Crystal & Symmetry & Theory & Result \\
\hline
SnMoS3Se & P3m1 & PBE+D3(BJ) & volume of the unit cell 120.5 Å³; number of formula units Z 1 \\
GaAlSb2 & Cm & DFT (PBE) & volume of the unit cell 719.9 Å³; number of atoms in the cell 24 \\
hexagonal AgYGe & P6_3/mmc, #194 & HISS & volume of the unit cell (Z = 2) 127.7 Å³ \\
GaP & - & MS2 & volume of the unit cell 165.7 Å³; number of atoms in the cell 8 \\
monoclinic FeSrGe2 & P2_1/m, #11 & DFT (r2SCAN) & volume of the unit cell (Z = 2) 167.3 Å³ \\
orthorhombic RhCoRu & Pmm2, #25 & DFT (PBEsol) & volume of the unit cell 74.86 Å³; number of formula units Z 2 \\
tetragonal Sn3Ru4Sc & I4/mmm, #139 & DFT (r2SCAN) & volume of the unit cell (16 atoms) 259.8 Å³; volume per atom 16.24 Å³ \\
orthorhombic WCrB2 & Amm2, #38 & DFT (PBEsol) & volume of the unit cell (8 atoms) 74.24 Å³ \\
trigonal Hf6CN & P312, #149 & rMS-RPBEl & volume of the unit cell (Z = 1) 141.2 Å³ \\
MgAgF3 & R-3 & PET-MAD-S 1.6 (machine-learned potential) & volume of the unit cell (hexagonal axes) 398.3 Å³; number of atoms in the cell 30 \\
monoclinic Zn3SbI3 & Pm, #6 & optB88-vdW & volume of the unit cell (7 atoms) 243.5 Å³ \\
monoclinic Ge3Si5 & Cm, #8 & GFN1-xTB (tight binding) & volume of the unit cell 365.7 Å³; number of formula units Z 2 \\
orthorhombic Al4NiCo3Mn & Cmmm, #65 & DFT (r2SCAN) & volume of the unit cell (36 atoms) 423.0 Å³; volume per atom 11.75 Å³ \\
monoclinic As3PS6 & P2_1, #4 & r2SCAN+D3(BJ)-ATM & volume of the unit cell 473.8 Å³; number of formula units Z 2 \\
rhombohedral SrLi4P2 & R-3m, #166 & DFT (r2SCAN) & volume of the unit cell (hexagonal axes, 21 atoms) 374.0 Å³ \\
beta-Si3N4 & - & PW91 & volume of the unit cell (14 atoms) 150.5 Å³ \\